Formula; Symmetry; Functional; Shortest Sc–P distance [Å]; Shortest K–P distance [Å]
ScK₃P₂; Ibam; r²SCAN+rVV10; 2.59; 3.25